Calculated properties

Mg<sub>2</sub>NiNb<sub>2</sub>O<sub>8</sub> in C2/c, no. 15 | r2SCAN+U | E_above_hull 26 meV per atom | ρ<sub>calc</sub> 4.92 g/cm^3
CaAcCr<sub>2</sub>O<sub>8</sub> in I-4m2, no. 119 | r2SCAN+U | E_above_hull 45 meV per atom | ρ<sub>calc</sub> 4.59 g/cm^3 | heat of formation with spin-orbit effects included -2.595 eV per atom